DFT results

Formula & Space group & Functional & Minimum erbium–iodine bond distance d$_{min}$ [angstrom] & Minimum erbium–tellurium bond distance d$_{min}$ [angstrom] \\
\hline
ErTeI & Pmmn, #59 & r²SCAN+rVV10 & 3.00 & 3.02 \\